r2SCAN+rVV10 predicts that K3SbS3 (space group P213) has a total spin moment of 0.00 μB/formula unit. DFT (r2SCAN) gives V3PN (space group Cmcm) a net magnetisation of 0.00 μB per formula unit. DFT (PBEsol) gives ZrNiPt2 (space group P4/mmm) a magnetic moment per formula unit of 0.00 μB. DFT (r2SCAN) gives Dy4Ir7Ge6 (space group Im-3m) (remark: 4f moments left out) a M_tot per f.u. of 0.00 μB. vdW-DF predicts that Ta4Co6RuCu (space group Cm) (remark: another spin order may be lower) has a total spin moment per formula unit of 1.98 μB. DFT (PBE) gives PrIrAl4Si2 (space group P4/mmm) (remark: 4f moments left out) a total spin moment of 0.00 μB/formula unit. MGGAC gives CoPt2NiAl4 (space group Pmmm) (remark: another spin order may be lower) a magnetic moment per formula unit of 1.42 μB. DFT (PBEsol) predicts that Co2Cu2Ag3Al (space group P4mm) (remark: another spin order may be lower) has a magnetic moment of 1.67 μB per formula unit. DFT (r2SCAN) gives brucite Mg(OH)2 (space group P-3m1) a total spin moment of 0.00 μB/formula unit. rev-vdW-DF2 gives Bi2GeTe4 (space group R-3m) a total spin moment of 0.00 μB/formula unit. r2SCAN+rVV10 predicts that FePS3 (space group P-1) has a magnetic moment of 0.00 μB per formula unit. r2SCAN+U gives SrNi2(AsO4)2 (space group I4_1cd) a total spin moment of 0.00 μB per formula unit. HSE12 predicts that MnSn2TaO8 (space group Cmmm) (remark: other calculations of this phase find no net moment) has a total spin moment of 4.00 μB per formula unit. r2SCAN+rVV10 predicts that BiPtTe (space group P3m1) has a net magnetic moment of 0.00 μB/formula unit. DFT (PBE) predicts that USi (space group Pnma) has a net moment per formula unit of 0.00 μB. DFT (r2SCAN) gives Ba2Mg4Cu6Si3 (space group R-3m) (remark: the magnetic order is undecided) a total spin moment of 0.49 μB/formula unit.